Computed values

When AlGeO3 (P-31m, trigonal) is calculated with DFT (LDA) (remark: doubtful: it includes the strain energy of another functional's geometry), the formation energy from the elements is -2.6 eV per atom.
When Cu2As2O7 (copper pyroarsenate) (C2/m, monoclinic) is calculated with DFT (r2SCAN), the net spin moment is 0.0 Bohr magnetons per atom.
We ran DFT (PBEsol) on Li3PO4 (lithium phosphate) (P-43m, cubic) and found that its lowest ω_opt(Γ) (< 0 if imaginary) is 193.4 1/cm.
When the (1 0 0) surface plane of Zn6S5Te (C2, monoclinic) (d_slab = 5.8 Å) is calculated with r2SCAN+D3(BJ)-ATM, the computed minimum direct energy gap is 2.311 eV.
When NaGaAs (C2/m, monoclinic) is calculated with DFT (PBEsol) (remark: without LO-TO splitting), the maximum zone-center phonon frequency (no LO-TO splitting) is 261 1/cm.
We ran DFT (r2SCAN) on TiTaMoRh (F-43m, cubic) and found that its reflectance at a wavelength of 450 nm is 65 %, its reflectance at a wavelength of 550 nm is 66 %, its reflectance at a wavelength of 633 nm is 57 % and its reflectance at a wavelength of 650 nm is 57 %.
When LaPdCu2Ga2 (Cmmm, orthorhombic) is calculated with DFT (r2SCAN), the absorptive part of the interband relative permittivity at 3 eV is 12 and the absorptive part of the interband relative permittivity at 5 eV is 8.1.
We ran DFT (PBEsol) on Mg3La4Co2 (P2/m, monoclinic) and found that its average volume per atom is 26 A^3/atom.